Simulation summary

Within r²SCAN, Ce<sub>4</sub>ON<sub>3</sub> (space group Cmmm, #65) is found to have a mean Bader basin volume (Ce) of 18.5 Å³, a mean Bader basin volume (O) of 12.9 Å³ and a mean Bader basin volume (N) of 14.5 Å³.
Co<sub>5</sub>AlO<sub>8</sub> (space group R-3m, #166) was studied in r2SCAN+U, where its mean Bader basin volume (Co) equals 8.6 Å³, its mean Bader basin volume (Al) equals 3.1 Å³ and its mean Bader basin volume (O) equals 10.8 Å³.
LaCeMn<sub>2</sub>Sb<sub>2</sub>O<sub>2</sub> (space group P4mm, #99) was studied in r²SCAN, where its mean Bader basin volume (La) equals 20.4 Å³, its mean Bader basin volume (Ce) equals 19.9 Å³, its mean Bader basin volume (Mn) equals 15.4 Å³, its mean Bader basin volume (Sb) equals 36.2 Å³ and its mean Bader basin volume (O) equals 13.7 Å³.
Y<sub>2</sub>Cu<sub>15</sub>Al<sub>2</sub> (space group R-3m, #166) was studied in r²SCAN, where its mean Bader basin volume (Y) equals 15.0 Å³, its mean Bader basin volume (Cu) equals 13.9 Å³ and its mean Bader basin volume (Al) equals 10.7 Å³.
Sr<sub>3</sub>Lu<sub>2</sub>O<sub>6</sub> (space group I4/mmm, #139) was studied in r²SCAN, where its mean Bader basin volume (Sr) equals 17.9 Å³, its mean Bader basin volume (Lu) equals 12.8 Å³ and its mean Bader basin volume (O) equals 16.8 Å³.
SrPtGe<sub>2</sub>Si (space group I4mm, #107) was studied in r²SCAN, where its mean Bader basin volume (Sr) equals 17.8 Å³, its mean Bader basin volume (Pt) equals 25.4 Å³, its mean Bader basin volume (Ge) equals 18.8 Å³ and its mean Bader basin volume (Si) equals 18.3 Å³.
Within r²SCAN, Pd<sub>2</sub>PtSn<sub>2</sub> (space group Cmc2<sub>1</sub>, #36) is found to have a mean Bader basin volume (Pd) of 17.5 Å³, a mean Bader basin volume (Pt) of 20.8 Å³ and a mean Bader basin volume (Sn) of 17.0 Å³.
Within r2SCAN+U, K<sub>6</sub>Cu<sub>2</sub>O<sub>5</sub> (space group C2/m, #12) is found to have a mean Bader basin volume (K) of 20.8 Å³, a mean Bader basin volume (Cu) of 16.7 Å³ and a mean Bader basin volume (O) of 18.5 Å³.
Within r²SCAN, Ba<sub>3</sub>(SeO<sub>3</sub>)<sub>2</sub>Br<sub>2</sub> (space group C2/c, #15) is found to have a mean Bader basin volume (Ba) of 25.2 Å³, a mean Bader basin volume (Se) of 17.5 Å³, a mean Bader basin volume (Br) of 40.3 Å³ and a mean Bader basin volume (O) of 16.4 Å³.
ZrNb<sub>2</sub>Mo (space group P4/mmm, #123) was studied in r²SCAN, where its mean Bader basin volume (Zr) equals 17.4 Å³, its mean Bader basin volume (Nb) equals 18.9 Å³ and its mean Bader basin volume (Mo) equals 18.9 Å³.
NaGa<sub>5</sub>I<sub>6</sub> (space group C2/m, #12) was studied in r2SCAN+rVV10, where its mean Bader basin volume (Na) equals 10.2 Å³, its mean Bader basin volume (Ga) equals 24.3 Å³ and its mean Bader basin volume (I) equals 46.5 Å³.
Y<sub>2</sub>CuGa<sub>3</sub> (space group Fmmm, #69) was studied in r²SCAN, where its mean Bader basin volume (Y) equals 16.1 Å³, its mean Bader basin volume (Cu) equals 19.1 Å³ and its mean Bader basin volume (Ga) equals 22.5 Å³.
Within r2SCAN+U, ZnMnSnO<sub>4</sub> (space group P4<sub>1</sub>22, #91) is found to have a mean Bader basin volume (Zn) of 8.6 Å³, a mean Bader basin volume (Mn) of 9.4 Å³, a mean Bader basin volume (Sn) of 13.3 Å³ and a mean Bader basin volume (O) of 13.2 Å³.
Within r²SCAN, LuFe<sub>2</sub>Si<sub>2</sub> (space group I4/mmm, #139) is found to have a mean Bader basin volume (Lu) of 13.9 Å³, a mean Bader basin volume (Fe) of 13.0 Å³ and a mean Bader basin volume (Si) of 17.5 Å³.
Sr<sub>2</sub>ScSbO<sub>6</sub> (space group C2/m, #12) was studied in r²SCAN, where its mean Bader basin volume (Sr) equals 16.1 Å³, its mean Bader basin volume (Sc) equals 8.1 Å³, its mean Bader basin volume (Sb) equals 8.6 Å³ and its mean Bader basin volume (O) equals 13.6 Å³.
Mg<sub>4</sub>Zn (space group I4/m, #87) was studied in r²SCAN, where its mean Bader basin volume (Mg) equals 16.2 Å³ and its mean Bader basin volume (Zn) equals 38.0 Å³.
ZrCrP (space group Pnma, #62) was studied in r²SCAN, where its mean Bader basin volume (Zr) equals 14.2 Å³, its mean Bader basin volume (Cr) equals 12.4 Å³ and its mean Bader basin volume (P) equals 19.6 Å³.
Cs<sub>2</sub>ZnRu(CN)<sub>6</sub> (space group Fm-3m, #225) was studied in r²SCAN, where its mean Bader basin volume (Cs) equals 41.1 Å³, its mean Bader basin volume (Zn) equals 8.7 Å³, its mean Bader basin volume (Ru) equals 12.7 Å³, its mean Bader basin volume (C) equals 11.2 Å³ and its mean Bader basin volume (N) equals 20.6 Å³.
ScMn<sub>11</sub>B (space group P1, #1) was studied in r²SCAN, where its mean Bader basin volume (Sc) equals 11.8 Å³, its mean Bader basin volume (Mn) equals 14.3 Å³ and its mean Bader basin volume (B) equals 13.1 Å³.
BeCdSi<sub>2</sub>P<sub>4</sub> (space group I-4, #82) was studied in r²SCAN, where its mean Bader basin volume (Be) equals 2.5 Å³, its mean Bader basin volume (Cd) equals 19.7 Å³, its mean Bader basin volume (Si) equals 8.9 Å³ and its mean Bader basin volume (P) equals 27.8 Å³.
Sr2Rh3CuZn4 (space group P-4m2) was studied in r²SCAN, where its mean Bader basin volume (Sr) equals 18.0 Å³, its mean Bader basin volume (Rh) equals 23.5 Å³, its mean Bader basin volume (Cu) equals 16.7 Å³ and its mean Bader basin volume (Zn) equals 15.8 Å³.
NaPd<sub>3</sub>Ge<sub>2</sub> (space group Imma, #74) was studied in r²SCAN, where its mean Bader basin volume (Na) equals 9.8 Å³, its mean Bader basin volume (Pd) equals 21.1 Å³ and its mean Bader basin volume (Ge) equals 16.4 Å³.
CoNi3Ge2 (space group P-1) was studied in r²SCAN, where its mean Bader basin volume (Co) equals 10.6 Å³, its mean Bader basin volume (Ni) equals 11.4 Å³ and its mean Bader basin volume (Ge) equals 13.6 Å³.
Within r²SCAN, Ca3LaRh (space group C2/m) is found to have a mean Bader basin volume (Ca) of 24.5 Å³, a mean Bader basin volume (La) of 50.7 Å³ and a mean Bader basin volume (Rh) of 52.1 Å³.
Within r²SCAN, Zr<sub>2</sub>Rh<sub>2</sub>Cu<sub>2</sub>InAl (space group P-4m2, #115) is found to have a mean Bader basin volume (Zr) of 13.3 Å³, a mean Bader basin volume (Rh) of 22.2 Å³, a mean Bader basin volume (Cu) of 15.3 Å³, a mean Bader basin volume (In) of 17.9 Å³ and a mean Bader basin volume (Al) of 9.1 Å³.
Sc<sub>5</sub>Cu<sub>4</sub>In (space group P4/mmm, #123) was studied in r²SCAN, where its mean Bader basin volume (Sc) equals 11.9 Å³, its mean Bader basin volume (Cu) equals 22.6 Å³ and its mean Bader basin volume (In) equals 30.2 Å³.
LiNpSn2Cl8 (space group P-1) was studied in r2SCAN+U, where its mean Bader basin volume (Li) equals 4.4 Å³, its mean Bader basin volume (Np) equals 21.6 Å³, its mean Bader basin volume (Sn) equals 24.0 Å³ and its mean Bader basin volume (Cl) equals 33.9 Å³.
Within r²SCAN, V<sub>12</sub>Si<sub>3</sub>As (space group Pmmm, #47) is found to have a mean Bader basin volume (V) of 11.2 Å³, a mean Bader basin volume (Si) of 17.4 Å³ and a mean Bader basin volume (As) of 18.6 Å³.
RbNaCd<sub>2</sub>Cl<sub>6</sub> (space group C2/c, #15) was studied in r2SCAN+rVV10, where its mean Bader basin volume (Rb) equals 27.8 Å³, its mean Bader basin volume (Na) equals 9.4 Å³, its mean Bader basin volume (Cd) equals 20.3 Å³ and its mean Bader basin volume (Cl) equals 36.3 Å³.
Dy<sub>6</sub>Co<sub>2</sub>Al (space group Immm, #71) was studied in r²SCAN, where its mean Bader basin volume (Dy) equals 22.3 Å³, its mean Bader basin volume (Co) equals 24.1 Å³ and its mean Bader basin volume (Al) equals 35.4 Å³.
Ca<sub>2</sub>YCu<sub>9</sub> (space group R-3m, #166) was studied in r²SCAN, where its mean Bader basin volume (Ca) equals 13.3 Å³, its mean Bader basin volume (Y) equals 15.7 Å³ and its mean Bader basin volume (Cu) equals 16.2 Å³.
Within r2SCAN+rVV10, Ni<sub>2</sub>ScTe<sub>3</sub> (space group P2<sub>1</sub>/m, #11) is found to have a mean Bader basin volume (Ni) of 14.1 Å³, a mean Bader basin volume (Sc) of 11.3 Å³ and a mean Bader basin volume (Te) of 34.6 Å³.